[HSE06 hybrid DFT] TiAlNaSe4 (I-4, no. 82): unit cell volume = 409.7 Å³, number of formula units Z = 2, volume per atom = 29.27 Å³
[r2SCAN meta-GGA] alpha-B (R-3m): unit cell volume (hexagonal axes, 36 atoms) = 260.1 Å³
[DFT (PBEsol)] InBAl2P4 (P3m1, no. 156): unit cell volume = 154.5 Å³, number of atoms in the cell = 8
[TM] NiUSrBaO6 (F-43m, no. 216): unit cell volume = 559.2 Å³, number of atoms in the cell = 40
[MACE-MPA-0 (machine-learned potential)] Al8Cu4Ca (I4/mmm, no. 139): unit cell volume (Z = 2) = 404.5 Å³
[DFT (PBEsol)] Y4SiSe3 (R-3m, no. 166): unit cell volume (hexagonal axes) = 563.0 Å³, number of atoms in the cell = 24
[r2SCAN+rVV10] TaRuS4 (Pmn21): unit cell volume = 454.1 Å³, number of atoms in the cell = 24
[PBE+D3(BJ)] SnHfS4 (C2/m, no. 12): unit cell volume = 267.8 Å³, number of formula units Z = 2, volume per atom = 22.32 Å³
[HSE06 hybrid DFT] defect chalcopyrite CdAl2S4 (I-4): unit cell volume (14 atoms) = 322.8 Å³
[r2SCAN meta-GGA] ZnSrAsF (P4/nmm, no. 129): unit cell volume (8 atoms) = 153.2 Å³
[revPBE] AlIn2P2Sb (Imm2, no. 44): unit cell volume (Z = 2) = 339.6 Å³
[PET-OMat-S (machine-learned potential)] TiIr2Ga (I4/mmm): unit cell volume (Z = 2) = 117.0 Å³, volume per atom = 14.62 Å³